First-principles data

crystal & space group & case & theory & remark & result & lab value \\
\hline
Cd3STe2 & I-4m2, tetragonal & - & DFT (PBEsol) & - & lowest optical-branch frequency at the BZ center (negative for an imaginary mode) 30.45 cm⁻¹; average lattice thermal conductivity at 300 K 3.683 W/(m K); κ_L (⊥ c, 300 K) 4.077 W/(m K); direction-averaged lattice contribution to the thermal conductivity at 300 K with every element isotopically pure 3.735 W/(m K) & - \\
RuMoN2 & R-3m, rhombohedral & at p = 6 GPa & DFT (r2SCAN) & - & unit-cell parameter a 3.169 Å; c-axis length 13.40 Å; density 9.615 g/cm3; mean nearest-neighbour (NN) spacing 2.136 Å; min. Ru–1NN distance 2.127 Å; largest Ru–ligand distance in the first coordination shell 2.127 Å & - \\
SiSn & P63mc & +0.75% biaxial strain in the (0001) plane & PBE0 & - & computed energy gap 1.4 eV & - \\
CaGa2As2 & P6_3/mmc, hexagonal & - & r²SCAN+rVV10 & - & effective hole mass m_h* along the direction of largest mass 0.367 mₑ; energy separation to the next band at the valence band maximum 1.29 eV; average effective mass of the heavier carrier 0.25 mₑ; contrast between electron and hole directions 5.2 & - \\
Rb4BrF3 & Pm-3m, cubic & - & DFT (PBEsol) & - & volume per atom 28 Å³ per atom & - \\
SrCu2O2 & I4_1/amd, tetragonal & temperature: 300, bands: hse06, carriers: holes, doping: 19 & AMSET (r²SCAN's bands fitted to HSE06's, with spin-orbit coupling) & - & S (AMSET, p = 10¹⁹ cm⁻³, T = 300 K) 446 uV/K & - \\
marcasite-type OsSb2 & - & - & GLLB-SC & - & harmonic average of the effective mass of holes over crystal directions 0.378 mₑ & - \\
YScInN3 & P3m1 & neutral In-on-Sc antisite, 24-atom cell, from the pure elements & DFT (LDA) & doubtful: it includes the strain energy of another functional's geometry & E_form 4.6 eV & - \\
Rb2(OH)Cl & P2_1/m, monoclinic & - & G0W0 with the Bethe-Salpeter equation (from r²SCAN) & - & computed optical bandgap at the G0W0/BSE level 5.78 eV; lowest direct excitonic transition energy from G₀W₀ and the Bethe–Salpeter equation 5.84 eV; computed excitonic binding energy entering the optical bandgap 1.13 eV & - \\
marcasite-type OsAs2 & - & - & DFT (PBEsol) & doubtful & effective mass of electrons 0.81 mₑ & - \\
Hf2N2Te & I4/mmm, tetragonal & - & r²SCAN+rVV10 & - & formation energy -1.6 eV per atom & - \\
CaEu2H6 & P-62m, hexagonal & - & hybrid DFT (HSE06) & - & maximum local magnetic moment 6.69 μ_B; spontaneous magnetization 1.39 T; energy advantage of parallel spin alignment over the best alternative arrangement 2 meV per magnetic atom & - \\
CdMo3S4 & P1, triclinic & - & DFT (r2SCAN) & - & magnetization M 0.0 Bohr magnetons per atom & - \\
hexagonal diamond Si & - & +1.5% (10-10) biaxial strain & B3LYP & - & computed energy gap 1.5 eV & unstrained Si (4H, P63/mmc): optical gap = 1.2 eV (single crystal) \\
K2CoMn2S4 & C222 & - & r²SCAN+rVV10 & - & volume per atom 22 Å³ per atom & - \\
hcp Cd & P6_3/mmc, hexagonal & +0.75% (10-10) biaxial strain & DFT (PBE) & doubtful & average DOS within approximately ±0.2 eV of the Fermi level 0.271 states/eV per atom; E_strain 1.024 meV atom⁻¹ & - \\
BaSnTi2O6 & Amm2, orthorhombic & - & DFT (PBEsol) & - & lowest optical-branch frequency at the BZ center (negative for an imaginary mode) 67.35 cm⁻¹ & - \\
Ba4PtN2 & P2/m, monoclinic & - & r²SCAN+rVV10 & - & volume per atom 29 Å³ per atom & - \\
ScAlP2 & P3m1, trigonal & - & PET-MAD-S 1.6 (machine-learned potential) & - & incompressibility 72 GPa & - \\
cubic BAs & - & +1.5% (001) biaxial strain & PBE0@PBE & - & computed minimum direct energy gap 4.477 eV & unstrained BAs (F-43m): smallest direct gap = 4.12 eV (298 K, ellipsometry) \\
TiNb4AlSn2 & I4/mcm, tetragonal & - & DFT (PBEsol) & - & density 7.96 g/cm3; density of states at the Fermi level 0.73 per eV per atom & - \\
CaLaAl2 & P21/m & - & DFT (r2SCAN) & - & density 3.70 g/cm3; E_coh per atom 3.67 eV per atom; density of states at the Fermi level 0.66 per eV per atom & - \\
Mn2TiSnO6 & R3, rhombohedral & - & DFT (r2SCAN) & - & computed minimum direct energy gap 1.375 eV & - \\
ScTaO3F2 & Pba2, orthorhombic & - & PBE0 & - & computed E_g (direct) 5.83 eV; computed band gap including spin-orbit coupling 5.07 eV; density 5.65 g/cm3 & - \\